Compound  Space group  Theory  Longest distance from Si to its first shell of neighbours [Å]
orthorhombic Sr2Si3  Cmcm  DFT (r2SCAN)  2.415